Computed values

1. Mg8AgZn2 (Immm): DFT-r2SCAN ⟨q_Bader⟩(Mg) 1.36 e, ⟨q_Bader⟩(Ag) -4.09 e, ⟨q_Bader⟩(Zn) -3.39 e
2. Mg2ScCr3S8 (R-3m): DFT-r2SCAN ⟨q_Bader⟩(Mg) 1.68 e, ⟨q_Bader⟩(Sc) 1.89 e, ⟨q_Bader⟩(Cr) 1.44 e, ⟨q_Bader⟩(S) -1.20 e
3. cubic Ca2PtAu intermetallic (Fm-3m): DFT-r2SCAN ⟨q_Bader⟩(Ca) 1.38 e, ⟨q_Bader⟩(Pt) -1.57 e, ⟨q_Bader⟩(Au) -1.19 e
4. BaRu2Si2 (Fddd): DFT-r2SCAN ⟨q_Bader⟩(Ba) 1.32 e, ⟨q_Bader⟩(Ru) -1.12 e, ⟨q_Bader⟩(Si) 0.46 e